Calculated properties

Q: What does r2SCAN give for orthorhombic MnNp2N3 (Immm)?
A: The reflectance at 450 nm is 35 %, the reflectance at 550 nm is 35 %, the reflectance at 633 nm is 37 % and the reflectance at 650 nm is 38 %.

Task: estimate the r2SCAN result for the (211) surface of LuCu2O4 (I41/a) (ending in O over LuO2).
Answer: WF 5.25 eV

Q: What does LDA give for tetragonal V2NbNi (P4/mmm)?
A: The density of states within about 0.2 eV of the Fermi energy is 1.561 states/eV per atom and the ⟨vF⟩ is 2.243 10⁵ m/s.

Task: estimate the r2SCAN + spin-orbit coupling result for holes in GaAlSbAs (R3m) (remark: The undoped crystal's own electrons and holes change the coefficient by 10 μV/K or more up to 10¹⁹ per cm³ at 300 K, up to 10¹⁹ at 600 K and up to 10²⁰ at 900 K, and the second set's often at heavier doping and lower temperature too. Those values, of which some even have their sign reversed, hang on the gap, and on giving electrons and holes the same relaxation time. r2SCAN usually makes a gap too narrow. HSE06 gives these bands a gap of 0.04 eV).
Answer: Seebeck coefficient at 600 K and a carrier concentration of 1e+18 cm⁻³ -28 μV K⁻¹, Seebeck coefficient at 600 K and a carrier concentration of 1e+19 cm⁻³ 37 μV K⁻¹, Seebeck coefficient at 600 K and a carrier concentration of 1e+20 cm⁻³ 126 μV K⁻¹ and Seebeck coefficient at 600 K and a carrier concentration of 1e+21 cm⁻³ 55 μV K⁻¹

Q: What does TM give for orthorhombic Ta2NbWSe8 (Pmm2) (+4.5% biaxial strain in the (010) plane)?
A: The density of states within about 0.4 eV of the Fermi energy is 0.605 states/eV per atom.

Task: estimate the r2SCAN result for tetragonal ordered PtSe0.25S0.75 (P-4m2).
Answer: phonon cut-off frequency ν_max 460 cm⁻¹, centroid of the phonon DOS 228 cm⁻¹, Debye temperature ΘD based on the mean phonon frequency ⟨ω⟩ 438 K, width of the widest forbidden frequency range between phonon bands 51 cm⁻¹, zero-point vibrational energy (ZPVE) 42.4 meV per atom and specific isochoric heat capacity cv at T = 298 K 0.185 J/(g K)

Task: estimate the r2SCAN with HSE06 band edges result for a silicon vacancy (V_Si) in tetragonal NaLi3SiO4 (I41/a) (in the growth that favours it most) (remark: further charges may be stable).
Answer: formation energy (charge -3, Fermi level at VBM) 14.14 eV and formation energy (charge -4, Fermi level at VBM) 18.68 eV

Q: What does r2SCAN give for monoclinic Sr2Ir3O8 (C2/m)?
A: The formation energy is -1.61 eV/atom.

Q: What does r2SCAN+rVV10 give for rhombohedral Eu3As2S8 (R-3c)?
A: The centroid of the phonon DOS is 183 cm⁻¹, the Debye temperature ΘD based on the mean phonon frequency ⟨ω⟩ is 352 K, the width of the widest forbidden frequency range between phonon bands is 44 cm⁻¹, the zero-point vibrational energy (ZPVE) is 34.1 meV per atom and the specific isochoric heat capacity cv at T = 298 K is 0.345 J/(g K).

Task: estimate the HSE06 result for rhombohedral Y3ScO6 (R-3).
Answer: κL along a at room temperature (HSE06, BTE) 12.59 W m⁻¹ K⁻¹, κph,b (300 K, HSE06 BTE) 12.59 W m⁻¹ K⁻¹, lattice thermal cond. κ_latt ∥ c (T = 300 K, HSE06, Boltzmann eq.) 11.40 W m⁻¹ K⁻¹, phonon mean free path at which the normalized cumulative κL reaches 0.5 (BTE with HSE06, T = 300 K) 93.3 nm, mean lattice contribution to the thermal conductivity at room temperature with all elements monoisotopic (Boltzmann equation, HSE06) 12.20 W m⁻¹ K⁻¹ and HSE06-BTE ratio of four-phonon to total scattering for heat-conducting modes at room temperature 2.2 %

Q: What does r2SCAN+rVV10 give for the HfN(100)/Ag2BaSnSe4(001) interface (remark: this method failed a lab check: work of separation)?
A: The ideal work of separation is 1.29 J m-2.

Task: estimate the HSE06 result for monoclinic K4PtO4 (C2/m).
Answer: calculated band gap 1.51 eV